Calculations on Mo2Nb2O11 in R-3m with rVV10 yield a cell volume (hexagonal axes, Z = 3) of 710.1 Å³.